Computed values

According to PBEsol, orthorhombic V2As (Pmmn, #59) has a maximum local moment m_max of 0.46 Bohr magnetons, a spontaneous magnetization of 0.00 T, an unsigned degree of spin polarisation at EF of 0.0 % and an energy advantage of parallel spin alignment over the best alternative arrangement of -5 meV per magnetic atom.